- AlNiCoTi in F-43m, no. 216, Pt(Co), 1/8 substitution: DFT (PBEsol) substitution energy -0.73 eV